{"compound": "Sc8P3OS3", "space_group": "R-3m", "method": "r2SCAN", "energy above the convex hull [meV/atom]": 100, "cohesive energy E_c [eV per atom]": 5.51, "N(E_F) [per eV per atom]": 0.41, "γ_bare [mJ/(mol K²)]": 14.4, "density [g/cm^3]": 3.42}
{"compound": "Al7Ag2La2Ca", "space_group": "R-3m", "method": "r2SCAN", "energy above the convex hull [meV/atom]": 21, "cohesive energy E_c [eV per atom]": 3.83, "N(E_F) [per eV per atom]": 0.42, "γ_bare [mJ/(mol K²)]": 11.9, "density [g/cm^3]": 4.78}
{"compound": "Ta4Ti2C3Sb3", "space_group": "C2/c", "method": "r2SCAN", "energy above the convex hull [meV/atom]": 99, "cohesive energy E_c [eV per atom]": 6.51, "N(E_F) [per eV per atom]": 0.26, "γ_bare [mJ/(mol K²)]": 7.4, "density [g/cm^3]": 10.88, "ΔE_f with SOC [eV per atom]": -0.534}
{"compound": "Al4Ga3W2", "space_group": "C2/m", "method": "r2SCAN", "energy above the convex hull [meV/atom]": 98, "cohesive energy E_c [eV per atom]": 4.37, "N(E_F) [per eV per atom]": 0.25, "γ_bare [mJ/(mol K²)]": 5.22, "density [g/cm^3]": 8.41, "ΔE_f with SOC [eV per atom]": -0.040}
{"compound": "Au12La", "space_group": "I4/mmm", "method": "r2SCAN", "energy above the convex hull [meV/atom]": 21, "cohesive energy E_c [eV per atom]": 3.70, "N(E_F) [per eV per atom]": 0.28, "γ_bare [mJ/(mol K²)]": 8.7, "density [g/cm^3]": 16.52, "ΔE_f with SOC [eV per atom]": -0.241}
{"compound": "Rh3ZrMg2", "space_group": "P-3m1", "method": "r2SCAN", "energy above the convex hull [meV/atom]": 0.0, "cohesive energy E_c [eV per atom]": 5.00, "N(E_F) [per eV per atom]": 0.30, "γ_bare [mJ/(mol K²)]": 4.26, "density [g/cm^3]": 7.90}
{"compound": "AuPt2Pd", "space_group": "R-3m", "method": "r2SCAN", "energy above the convex hull [meV/atom]": 59, "cohesive energy E_c [eV per atom]": 4.72, "N(E_F) [per eV per atom]": 1.11, "γ_bare [mJ/(mol K²)]": 10.52, "density [g/cm^3]": 18.32, "ΔE_f with SOC [eV per atom]": -0.004}
{"compound": "Y8La", "space_group": "Fmm2", "method": "r2SCAN", "energy above the convex hull [meV/atom]": 54, "cohesive energy E_c [eV per atom]": 4.05, "N(E_F) [per eV per atom]": 0.98, "γ_bare [mJ/(mol K²)]": 20.88, "density [g/cm^3]": 4.57}
{"compound": "Ti3Zr2S2", "space_group": "C2/m", "method": "r2SCAN", "energy above the convex hull [meV/atom]": 67, "cohesive energy E_c [eV per atom]": 5.51, "N(E_F) [per eV per atom]": 0.55, "γ_bare [mJ/(mol K²)]": 9.10, "density [g/cm^3]": 5.64}
{"compound": "ZrAsP", "space_group": "P4/nmm", "method": "r2SCAN", "energy above the convex hull [meV/atom]": 42, "cohesive energy E_c [eV per atom]": 4.98, "N(E_F) [per eV per atom]": 0.35, "γ_bare [mJ/(mol K²)]": 2.49, "density [g/cm^3]": 6.10}
{"compound": "Pt4RhTa5", "space_group": "P4/mmm", "method": "r2SCAN", "energy above the convex hull [meV/atom]": 17, "cohesive energy E_c [eV per atom]": 7.45, "N(E_F) [per eV per atom]": 0.59, "γ_bare [mJ/(mol K²)]": 13.8, "density [g/cm^3]": 18.53, "ΔE_f with SOC [eV per atom]": -0.650}
{"compound": "La12AgAl3", "space_group": "P4/mmm", "method": "r2SCAN", "energy above the convex hull [meV/atom]": 59, "cohesive energy E_c [eV per atom]": 3.97, "N(E_F) [per eV per atom]": 1.27, "γ_bare [mJ/(mol K²)]": 48.0, "density [g/cm^3]": 6.21}
{"compound": "PdNi8V2", "space_group": "P-1", "method": "r2SCAN", "energy above the convex hull [meV/atom]": 77, "cohesive energy E_c [eV per atom]": 4.70, "N(E_F) [per eV per atom]": 0.84, "γ_bare [mJ/(mol K²)]": 21.9, "density [g/cm^3]": 9.12}
{"compound": "Sn3Te2S", "space_group": "Immm", "method": "r2SCAN+rVV10", "energy above the convex hull [meV/atom]": 71, "cohesive energy E_c [eV per atom]": 3.37, "N(E_F) [per eV per atom]": 0.015, "γ_bare [mJ/(mol K²)]": 0.24, "density [g/cm^3]": 6.11, "ΔE_f with SOC [eV per atom]": -0.280}
{"compound": "PdY6Se3S2", "space_group": "C2/m", "method": "r2SCAN", "energy above the convex hull [meV/atom]": 17, "cohesive energy E_c [eV per atom]": 5.44, "N(E_F) [per eV per atom]": 0.41, "γ_bare [mJ/(mol K²)]": 11.6, "density [g/cm^3]": 5.61}
{"compound": "Pt3IrSr2Si4", "space_group": "P-4m2", "method": "r2SCAN", "energy above the convex hull [meV/atom]": 30, "cohesive energy E_c [eV per atom]": 5.61, "N(E_F) [per eV per atom]": 0.35, "γ_bare [mJ/(mol K²)]": 8.2, "density [g/cm^3]": 9.84, "ΔE_f with SOC [eV per atom]": -0.951}
{"compound": "C36 HfFe2", "space_group": "P63/mmc", "method": "r2SCAN", "energy above the convex hull [meV/atom]": 8, "cohesive energy E_c [eV per atom]": 5.48, "N(E_F) [per eV per atom]": 0.52, "γ_bare [mJ/(mol K²)]": 3.63, "density [g/cm^3]": 11.06, "ΔE_f with SOC [eV per atom]": -0.252}
{"compound": "Ag7Cu2", "space_group": "I4/mmm", "method": "r2SCAN", "energy above the convex hull [meV/atom]": 58, "cohesive energy E_c [eV per atom]": 3.04, "N(E_F) [per eV per atom]": 0.26, "γ_bare [mJ/(mol K²)]": 5.58, "density [g/cm^3]": 10.18}
{"compound": "Al4La5", "space_group": "C2/m", "method": "r2SCAN", "energy above the convex hull [meV/atom]": 39, "cohesive energy E_c [eV per atom]": 4.16, "N(E_F) [per eV per atom]": 0.65, "γ_bare [mJ/(mol K²)]": 13.68, "density [g/cm^3]": 5.23}
{"compound": "Co4Mg3Si4", "space_group": "I-43m", "method": "r2SCAN", "energy above the convex hull [meV/atom]": 60, "cohesive energy E_c [eV per atom]": 4.17, "N(E_F) [per eV per atom]": 0.41, "γ_bare [mJ/(mol K²)]": 10.7, "density [g/cm^3]": 4.36}
{"compound": "CaIrIn2Al2", "space_group": "Pmma", "method": "r2SCAN", "energy above the convex hull [meV/atom]": 115, "cohesive energy E_c [eV per atom]": 4.15, "N(E_F) [per eV per atom]": 0.20, "γ_bare [mJ/(mol K²)]": 2.82, "density [g/cm^3]": 6.92, "ΔE_f with SOC [eV per atom]": -0.616}
{"compound": "MnTl4I7", "space_group": "P2_1/m", "method": "r2SCAN+U+rVV10", "energy above the convex hull [meV/atom]": 92, "N(E_F) [per eV per atom]": 0.26, "γ_bare [mJ/(mol K²)]": 7.3, "density [g/cm^3]": 5.88, "ΔE_f with SOC [eV per atom]": -0.563}
{"compound": "Zn2NiSc", "space_group": "Cmcm", "method": "r2SCAN", "energy above the convex hull [meV/atom]": 10, "cohesive energy E_c [eV per atom]": 3.31, "N(E_F) [per eV per atom]": 0.53, "γ_bare [mJ/(mol K²)]": 5.00, "density [g/cm^3]": 6.46}
{"compound": "Y5AuSe4", "space_group": "I4/m", "method": "r2SCAN", "energy above the convex hull [meV/atom]": 4, "cohesive energy E_c [eV per atom]": 5.25, "N(E_F) [per eV per atom]": 0.27, "γ_bare [mJ/(mol K²)]": 6.4, "density [g/cm^3]": 6.48, "ΔE_f with SOC [eV per atom]": -1.846}
{"compound": "GaIn2Nb5", "space_group": "I4/mcm", "method": "r2SCAN", "energy above the convex hull [meV/atom]": 33, "cohesive energy E_c [eV per atom]": 5.15, "N(E_F) [per eV per atom]": 0.53, "γ_bare [mJ/(mol K²)]": 10.08, "density [g/cm^3]": 8.62}
{"compound": "Y2Co4Ge3P", "space_group": "P4mm", "method": "r2SCAN", "energy above the convex hull [meV/atom]": 6, "cohesive energy E_c [eV per atom]": 4.89, "N(E_F) [per eV per atom]": 0.45, "γ_bare [mJ/(mol K²)]": 10.7, "density [g/cm^3]": 7.28}
{"compound": "AgPt4Pd", "space_group": "P4/mmm", "method": "r2SCAN", "energy above the convex hull [meV/atom]": 43, "cohesive energy E_c [eV per atom]": 4.95, "N(E_F) [per eV per atom]": 1.32, "γ_bare [mJ/(mol K²)]": 18.60, "density [g/cm^3]": 17.75, "ΔE_f with SOC [eV per atom]": -0.006}
{"compound": "Ca2TiPt4Ga3", "space_group": "P-4m2", "method": "r2SCAN", "energy above the convex hull [meV/atom]": 23, "cohesive energy E_c [eV per atom]": 4.96, "N(E_F) [per eV per atom]": 0.46, "γ_bare [mJ/(mol K²)]": 10.8, "density [g/cm^3]": 9.93, "ΔE_f with SOC [eV per atom]": -0.940}
{"compound": "Zn3AgPd2", "space_group": "P4/mmm", "method": "r2SCAN", "energy above the convex hull [meV/atom]": 25, "cohesive energy E_c [eV per atom]": 2.98, "N(E_F) [per eV per atom]": 0.29, "γ_bare [mJ/(mol K²)]": 4.14, "density [g/cm^3]": 9.88}
{"compound": "PdIr3Y2Ge4", "space_group": "P-4m2", "method": "r2SCAN", "energy above the convex hull [meV/atom]": 28, "cohesive energy E_c [eV per atom]": 5.74, "N(E_F) [per eV per atom]": 0.44, "γ_bare [mJ/(mol K²)]": 10.3, "density [g/cm^3]": 10.69, "ΔE_f with SOC [eV per atom]": -0.810}
{"compound": "Sc3Se", "space_group": "Cmcm", "method": "r2SCAN", "energy above the convex hull [meV/atom]": 25, "cohesive energy E_c [eV per atom]": 4.55, "N(E_F) [per eV per atom]": 0.68, "γ_bare [mJ/(mol K²)]": 6.44, "density [g/cm^3]": 4.17}
{"compound": "AgCuSc", "space_group": "P4/nmm", "method": "r2SCAN", "energy above the convex hull [meV/atom]": 19, "cohesive energy E_c [eV per atom]": 3.85, "N(E_F) [per eV per atom]": 0.34, "γ_bare [mJ/(mol K²)]": 2.40, "density [g/cm^3]": 7.16}